Computed values

* AgInTe$_{2}$ (silver indium telluride) in R3m: PBEsol+D3(BJ) enthalpy of formation -0.07 eV per atom [lab value: AgInTe2 (I-42d): formation enthalpy -123 kJ/mol]
* V5Ge in Cmmm: SCAN (remark: doubtful: it includes the strain energy of another functional's geometry) enthalpy of formation -0.23 eV per atom
* ZrNiF$_{6}$ in R-3: r2SCAN+U enthalpy of formation -3.39 eV per atom
* C$_{15}$H$_{12}$F$_{2}$O$_{2}$ in P-1: r2SCAN+rVV10 enthalpy of formation -0.26 eV per atom